Simulation summary

* Au3Sn2Ge2 (C2/m), (001) surface, 18.7 Å film: DFT-PBEsol work function 4.59 eV
* monoclinic RbKRuBr6 (No. 5): DFT-HSE06 theoretical least direct gap 1.83 eV
* monoclinic Ba2LaNbO6 (No. 12), +1.5% uniaxial strain parallel to [010]: DFT-HSE06 longest distance from Nb to its first shell of neighbours 2.000 Å, mean transverse strain -0.420 %
* trigonal ZrSn2O6 (No. 162): DFT-HSE06 volume 12.1 Å³/atom
* monoclinic Pd2Al5 (No. 15): DFT-r2SCAN shear modulus 58.3 GPa, Young's modulus 151 GPa, Poisson ratio 0.30, density 5.20 g/cm³, hydrostatic bulk modulus 123 GPa, universal anisotropy index 0.39
* PbAt2, freestanding sheet, untwisted bilayer, At over a subsurface At site of the other layer: r2SCAN+rVV10+SOC binding energy of the two layers 0.220 J/m²
* tetragonal AgAlSiTe4 (No. 82), electron carriers: HSE06 with spin–orbit coupling highest power factor over relaxation time (with a coefficient of at least 100 microvolt per K, 600 K) 7.6 ×10¹⁰ W/(m K² s), highest power factor over relaxation time (with a coefficient of at least 100 microvolt per K, 900 K) 15 ×10¹⁰ W/(m K² s)
* monoclinic Ca2C3 (No. 12): DFT-r2SCAN lowest optical phonon at the zone centre (negative if imaginary) 159.7 cm⁻¹
* monoclinic C12H14O2S (No. 4): r2SCAN+rVV10 mean Bader basin volume (C) 9.6 Å³, mean Bader basin volume (H) 6.2 Å³, mean Bader basin volume (O) 17.7 Å³, mean Bader basin volume (S) 14.9 Å³
* tetragonal Cd2SnSiAs4 (No. 82): r2SCAN+rVV10 (remark: without LO-TO splitting) top optical phonon 377 cm-1
* CsErS2 (R-3m), +2.4% biaxial strain in the (0001) plane, other dimensions held: PBEsol+SOC net moment 0.72 μB/atom
* Sr5Al2Sb6 (Pnma), Sb vacancy, site 4c at 0.5 0.25 0.91, in the growth that favours it most: r2SCAN+rVV10 with HSE06 band edges formation energy with Fermi level at valence band top (charge +2) 1.27 eV, formation energy with Fermi level at valence band top (charge +1) 0.76 eV, formation energy with Fermi level at valence band top (charge -1) 3.05 eV
* trigonal CoBr2 (No. 164): r2SCAN+D4 energy of formation -0.63 eV/atom; vs measured: formation enthalpy = -52.8 kcal/mol (298 K)
* triclinic LaBN2 (No. 2): DFT-r2SCAN density 5.78 g/cm³, energy above competing phases -12 meV/atom, cohesive energy 6.49 eV/atom
* monoclinic Sr3Ce2HfN6 (No. 12): DFT-r2SCAN theoretical band gap 1.29 eV
* monoclinic AgV2S4 (No. 12): DFT-r2SCAN elastic constant (C46) -12.3 GPa